r2SCAN predicts that AgFrGeF6 (P312, no. 149) has a me* of 0.59 m0.